1. Ag3 In2 O12 V3 (Ia$\bar{3}$d): r2SCAN+U G 27 GPa, tensile modulus 73 GPa
2. Mn1 Mo1 Zr1 (Imma): r2SCAN meta-GGA G 65.3 GPa, tensile modulus 171 GPa, Poisson's ratio 0.31, density ρ 7.91 g/cm³, bulk modulus 148 GPa, universal anisotropic index 0.26